Calculated properties

When InGaAlAs3 in P3m1 is calculated with DFT-PBEsol, the unit cell volume is 147.3 Å³, the number of atoms in the cell is 6 and the volume per atom is 24.55 Å³.